[r²SCAN] hexagonal Cd2 Cs1 Hg2 La1 in P63/mmc: ρ(300 K) = 61.5 μΩ cm
[r²SCAN] fluorite-type purple plague, +1.6% equibiaxial strain in (110): ρ(300 K) = 6.4 μΩ cm [experiment: unstrained AuAl2 (face-centred cubic, Fm-3m): resistivity 7.9 μΩ cm]
[r²SCAN] hexagonal C1 Cd1 Ti2 in P63/mmc: ρ(300 K) = 16.3 μΩ cm
[PBEsol] orthorhombic B2 Co2 La1 Ni1 in Cmmm: ρ(300 K) = 16.1 μΩ cm
[PBEsol] AlB2-type titanium diboride in P6/mmm: ρ(300 K) = 6.4 μΩ cm [experiment: resistivity 9 μΩ cm (C32 hexagonal)]
[PBEsol] LaYBi2 in R-3m: ρ(300 K) = 27.4 μΩ cm
[r²SCAN] hexagonal hafnium diboride: ρ(300 K) = 5.0 μΩ cm [experiment: resistivity 10 μΩ cm]
[r²SCAN] hexagonal Ba1 Bi1 Pd1 in P63/mmc: ρ(300 K) = 46.7 μΩ cm
[PBEsol] cubic Mo2 Nb1 Ti1 in Fm-3m: ρ(300 K) = 11.5 μΩ cm
[PBEsol] ZrTiN2 in R3m: ρ(300 K) = 26.6 μΩ cm
[PBEsol] trigonal Ag1 Al3 Co1 in P3m1: ρ(300 K) = 7.5 μΩ cm
[PBEsol] L1₁-ordered PtCu, +1% equibiaxial strain in (0001): ρ(300 K) = 3.4 μΩ cm
[r²SCAN] Pd in Fm-3m, at 6 GPa: ρ(300 K) = 8.5 μΩ cm [experiment: Pd (Fm-3m) at ambient pressure: resistivity 10.7 μΩ cm (293 K)]
[PBEsol] tetragonal Ca1 Ge1 H1 Rh1 in P4/nmm: ρ(300 K) = 20.0 μΩ cm
[PBEsol] Au4SnSb3 in Imm2: ρ(300 K) = 24.2 μΩ cm
[PBEsol] rhombohedral Ni1 Ru1 in R-3m: ρ(300 K) = 10.5 μΩ cm
[r²SCAN] trigonal Mo2 Ti1 in P-3m1: ρ(300 K) = 16.4 μΩ cm
[PBEsol] Ir (iridium), +2.4% [001] uniaxial strain: ρ(300 K) = 4.7 μΩ cm [experiment: unstrained Ir (Fm-3m): resistivity 5.3 μΩ cm (298 K, near room temperature)]
[PBEsol] tetragonal Mo3 Nb1 in P4/mmm: ρ(300 K) = 4.5 μΩ cm
[r²SCAN] tetragonal Al2 Cu1 Hf1 in P4/mmm: ρ(300 K) = 11.6 μΩ cm
[r²SCAN] cubic zirconium monoboride: ρ(300 K) = 11.1 μΩ cm [experiment: resistivity 30 μΩ cm (fcc)]
[r²SCAN] tetragonal IrO2 (iridium oxide) in P42/mnm, +2.4% equibiaxial strain in (001): ρ(300 K) = 10.3 μΩ cm [experiment: unstrained IrO2 (rutile, P42/mnm): resistivity 35 μΩ cm (bulk)]
[PBEsol] tetragonal Hf2 Pd1 in I4/mmm, -1% equibiaxial strain in (001): ρ(300 K) = 16.6 μΩ cm
[PBEsol] TiAl3-type Pd3In in I4/mmm: ρ(300 K) = 4.7 μΩ cm